Computed values

monoclinic LaCuMgTe₃ (space group #11)
functional: r2SCAN+rVV10 shifted to the HSE06 gap
refractive index at long wavelengths: 3.02
electronic permittivity: 9.13
refractive index at 589 nm: 3.57
birefringence at long wavelengths: 0.171
birefringence at 589 nm: 0.332
onset of direct absorption at 1 per μm: 1.56 eV

tetragonal NiCuIn₄ (space group #123), at 1.5 GPa
functional: DFT-r2SCAN
lowest optical phonon at the zone centre (negative if imaginary): 76.47 cm⁻¹

orthorhombic RbKAg₂Br₄ (space group #23)
functional: r2SCAN+rVV10
electrons per atom (filled shells, Rb 4p): 6.0
band centre from the valence band top (filled shells, Rb 4p): -10.25 eV
electrons per atom (filled shells, K 3p): 6.0
band centre from the valence band top (filled shells, K 3p): -13.25 eV
electrons per atom (filled shells, Ag 4d): 9.9
band centre from the valence band top (filled shells, Ag 4d): -3.09 eV

Sc2AsP (space group P4/mmm)
functional: DFT-r2SCAN
field gradient Vzz (As): -0.16 ×10²¹ V/m²
field gradient's asymmetry (As): 0.00
quadrupole coupling size (As): 1.18 MHz
highest NQR line (As): 0.592 MHz
field gradient Vzz (P): 0.05 ×10²¹ V/m²
field gradient's asymmetry (P): 0.00

triclinic C₁₀H₁₆N₂S₄ (space group #2)
functional: DFT-HSE06
calculated least direct gap: 4.04 eV
calculated band gap with spin-orbit coupling: 4.02 eV

YAM (yttrium aluminium monoclinic), at a temperature of 600 K
functional: DFT-r2SCAN
lattice thermal conductivity: 2.0 W/(m K)
isotopically pure lattice thermal conductivity: 2.0 W/(m K)
lattice thermal conductivity in 100 nm grains: 1.7 W/(m K)
lattice thermal diffusivity: 0.72 mm²/s
isochoric heat capacity: 2.82 MJ/(m³ K)
heat capacity weighted anharmonic linewidth percent of frequency: 6.0

Na2[B(OH)4]Cl (space group P4/nmm), at 300 K
functional: DFT-r2SCAN
lattice thermal conductivity (a): 3.0 W/(m K)
lattice thermal conductivity (b): 3.0 W/(m K)
lattice thermal conductivity (c): 2.8 W/(m K)

SnZnSe2 (space group P63mc)
functional: DFT-r2SCAN
hole mass (harmonic mean over directions): 0.399 m_e

trigonal HgSb₂ (space group #164)
functional: PBEsol + SOC
superconducting temperature at other mu star (0.10): 2.8 K
superconducting temperature at other mu star (0.16): 1.5 K

monoclinic Ca₆AlCr₃Si₆O₂₄ (space group #15)
functional: r2SCAN+U
electrons per atom (filled shells, O 2p): 5.2
band centre from the valence band top (filled shells, O 2p): -3.23 eV

tetragonal Ba₂Mg₃Sb₂O₂ (space group #139)
functional: DFT-PBEsol
volume: 22.3 Å³ per atom

monoclinic TbZnB₅O₁₀ (space group #14)
functional: r2SCAN shifted to the HSE06 gap
refractive index at long wavelengths: 1.74
electronic permittivity: 3.01
refractive index at 589 nm: 1.75
birefringence at long wavelengths: 0.031
birefringence at 589 nm: 0.033
Abbe number: 79

orthorhombic BiGaSe₃ (space group #40)
functional: r2SCAN+rVV10
remark: elastically unstable
elastic constant (C44): -8.8 GPa
elastic constant (C55): 23.9 GPa
elastic constant (C66): -6.9 GPa

orthorhombic YAu₄Ge₂ (space group #65)
functional: DFT-r2SCAN
absorption of a small sphere in water (400 to 700 nm): 18 μm²/μm³
absorption of a small sphere in water (700 to 1350 nm): 5.5 μm²/μm³

cubic Ba₂PaVO₆ (space group #225)
functional: DFT-r2SCAN
energy above hull: 0.0 meV/atom
cohesive energy: 6.56 eV/atom
density: 7.30 g/cm³
formation energy with spin-orbit coupling: -3.360 eV/atom

Sc8Pt4Cu2ZnCd (space group P2/m), -1.6% biaxial strain in the (001) plane
functional: DFT-r2SCAN
volume: 17.7 Å³ per atom